{"formula": "Cs6OTe2", "sg": "Fm-3m", "xc": "DFT-LDA", "conventional cell volume [Å³]": 1372, "number of atoms in the cell": 36, "volume per atom [Å³]": 38.12}
{"formula": "cotunnite-type barium hydride", "xc": "GGA-PBEsol", "cell volume (Z = 4) [Å³]": 210.5}
{"formula": "orthorhombic Co2PtNi", "sg": "Cmmm, #65", "xc": "GGA-PBE", "unit cell volume [Å³]": 98.86, "number of formula units Z": 2}
{"formula": "trigonal Na2B3N3S", "sg": "P321, #150", "xc": "r²SCAN+rVV10", "unit-cell volume [Å³]": 125.7, "number of atoms in the cell": 9}
{"formula": "CoPd2Pt4", "sg": "R3m", "xc": "GGA-PBEsol", "unit cell volume (hexagonal axes, 21 atoms) [Å³]": 301.0, "volume per atom [Å³]": 14.33}
{"formula": "monoclinic TiTaO4", "sg": "P2_1/c, #14", "xc": "r²SCAN", "cell volume V (24 atoms) [Å³]": 269.5, "volume per atom [Å³]": 11.23}
{"formula": "normal spinel magnesium orthostannate", "xc": "rigid-ion Morse (force field)", "volume of the conventional unit cell [Å³]": 649.5, "number of atoms in the cell": 56}
{"formula": "trigonal AuCuIn2Sb4", "sg": "P3m1, #156", "xc": "PET-MAD-S 1.6 (machine-learned potential)", "unit cell volume [Å³]": 201.8, "number of atoms in the cell": 8}
{"formula": "orthorhombic Cs2HfS3", "sg": "Cmcm, #63", "xc": "r²SCAN+rVV10", "unit-cell volume (Z = 4) [Å³]": 786.0}
{"formula": "cubic SrTiO3", "sg": "Pm-3m", "xc": "AM05", "volume of the conventional unit cell (5 atoms) [Å³]": 59.52}
{"formula": "trigonal diphosphorus triselenide (P2Se3)", "sg": "P-3m1, #164", "xc": "optB88-vdW", "cell volume V [Å³]": 113.0, "number of formula units Z": 1, "volume per atom [Å³]": 22.60}
{"formula": "cubic WRhCoCu", "sg": "F-43m, #216", "xc": "r²SCAN-L", "conventional cell volume (Z = 4) [Å³]": 211.9}
{"formula": "cubic ReSTe", "sg": "F-43m, #216", "xc": "r²SCAN", "unit-cell volume (48 atoms) [Å³]": 1042, "volume per atom [Å³]": 21.70}
{"formula": "tetragonal aluminum vanadate (AlVO4)", "sg": "I-4m2, #119", "xc": "PET-OMat-S (machine-learned potential)", "unit-cell volume [Å³]": 126.6, "number of formula units Z": 2}
{"formula": "urea (CH4N2O)", "sg": "P-421m", "xc": "r²SCAN+D3(BJ)", "conventional cell volume [Å³]": 140.0, "number of formula units Z": 2}
{"formula": "triclinic LiAgHgSiSe3Te", "sg": "P1, #1", "xc": "r²SCAN", "conventional cell volume [Å³]": 210.5, "number of formula units Z": 1, "volume per atom [Å³]": 26.31}